We ran DFT (r2SCAN) on MgV2S6 in C2/m and found that its unit-cell volume (Z = 2) is 415.1 Å³. We ran DFT (r2SCAN) on Tm2Fe2Si2C in C2/m and found that its unit-cell volume is 210.0 Å³ and its number of atoms in the cell is 14. When Mn2PtPdNi4 in Pmmm is calculated with MACE-MPA-0 (machine-learned potential), the unit-cell volume is 102.4 Å³ and the number of formula units Z is 1. We ran DFT (r2SCAN) on IrTcHf2 in Amm2 and found that its unit-cell volume is 142.2 Å³, its number of atoms in the cell is 8 and its volume per atom is 17.78 Å³. When Ti2HfZrN4 in C2/m is calculated with MACE-MPA-0 (machine-learned potential), the unit-cell volume is 172.7 Å³ and the number of formula units Z is 2. We ran DFT (r2SCAN) on GeO2 in Pbca and found that its unit-cell volume is 232.9 Å³ and its number of formula units Z is 8. When wurtzite AlAs in P63mc is calculated with GFN1-xTB (tight binding), the unit-cell volume is 86.75 Å³, the number of formula units Z is 2 and the volume per atom is 21.69 Å³. When ZnCu2GeS2Se2 in Fmm2 is calculated with PET-MAD-S 1.6 (machine-learned potential), the unit-cell volume (32 atoms) is 644.6 Å³.